Calculated properties

Within r²SCAN, Co2FeAl (P4/mmm) is found to have a cell volume of 45.48 Å³ and a number of atoms in the cell of 4.

Y₂SbTe (C2/m, monoclinic) was studied in r2SCAN+D3(BJ)-ATM, where its cell volume equals 234.4 Å³ and its number of atoms in the cell equals 8.

Within SevenNet-l3i5 (machine-learned potential), La₃Ni₂N₆ (I4/mmm, tetragonal) is found to have a cell volume (Z = 2) of 294.2 Å³.

CaCd₃S₄ (P-43m, cubic) was studied in r2SCAN+rVV10, where its cell volume equals 210.9 Å³ and its number of formula units Z equals 1.

Within r2SCAN+D3(BJ), ZrTiSe₄ (P2/m, monoclinic) is found to have a cell volume (6 atoms) of 142.0 Å³.

SrAg₂Se₂ (I4/mmm, tetragonal) was studied in PET-OMat-S (machine-learned potential), where its cell volume equals 240.5 Å³, its number of formula units Z equals 2 and its volume per atom equals 24.05 Å³.

C₄H₈CuN₂O₆ (P2₁/c, monoclinic) was studied in r2SCAN+U+rVV10, where its cell volume (42 atoms) equals 431.3 Å³.

Within r²SCAN, MoZn₃ (I4/mmm, tetragonal) is found to have a cell volume of 114.6 Å³, a number of atoms in the cell of 8 and a volume per atom of 14.33 Å³.

Within GGA-PBE, TiS₂ (P-3m1, trigonal) is found to have a cell volume of 66.57 Å³ and a number of atoms in the cell of 3.

Within r2SCANh, MgZnS₂ (P4₁2₁2, tetragonal) is found to have a cell volume (16 atoms) of 352.5 Å³.

Within r2SCAN+rVV10, Eu₂AsI (R-3m, rhombohedral) is found to have a cell volume (hexagonal axes) of 388.1 Å³ and a number of atoms in the cell of 12.

Cr₄WF₁₂ (I4/mmm, tetragonal) was studied in r2SCAN+U, where its cell volume equals 509.3 Å³, its number of atoms in the cell equals 34 and its volume per atom equals 14.98 Å³.

Fe₃O₂(BO₃) ludwigite (Pnma, orthorhombic) was studied in r2SCAN+U, where its cell volume (72 atoms) equals 720.0 Å³ and its volume per atom equals 10.00 Å³.

TaTi₅Fe₂ (P-4m2, tetragonal) was studied in HSE, where its cell volume (8 atoms) equals 118.8 Å³.

Within r²SCAN, Ba3Sr13Al8Ru8O48 (R3m) is found to have a cell volume (hexagonal axes, 240 atoms) of 2777 Å³.

Within SevenNet-0+D3(BJ) (machine-learned potential), Zr₄O₄TeS₃ (I4mm, tetragonal) is found to have a cell volume of 387.4 Å³ and a number of atoms in the cell of 24.